Within hybrid DFT (HSE06), rhombohedral CsRb$_3$Gd$_4$Se$_8$ (space group #166) is found to have a cell volume V (hexagonal axes) of 1538 Å³ and a number of formula units Z of 3.
tetragonal ordered CdHg$_2$SnTe$_{3.5}$S$_{0.5}$ (space group #139) was studied in SevenNet-l3i5 (machine-learned potential), where its cell volume (32 atoms) equals 931.9 Å³.
MgAg2SiTe3S (space group Cm) was studied in PET-MAD-S 1.6+D3(BJ) (machine-learned potential), where its unit-cell volume (Z = 2) equals 446.7 Å³ and its volume per atom equals 27.92 Å³.
scheelite-type YVO4 (space group I41/a) was studied in DFT (r2SCAN), where its volume of the conventional unit cell (24 atoms) equals 283.2 Å³.
NaAlTe2 (space group P3121) was studied in DFT (r2SCAN), where its volume of the unit cell equals 397.2 Å³ and its number of formula units Z equals 3.
Within DFT (r2SCAN), tetragonal MgZnSn$_2$As$_4$ (space group #82) is found to have a conventional cell volume of 423.4 Å³ and a number of formula units Z of 2.
Within PBE+D3(BJ), tetragonal GeS$_2$ (space group #137) is found to have a cell volume V of 131.1 Å³, a number of atoms in the cell of 6 and a volume per atom of 21.86 Å³.
Within DFT (r2SCAN), monoclinic CsCrI$_3$ (space group #15) is found to have a volume of the unit cell (20 atoms) of 821.2 Å³.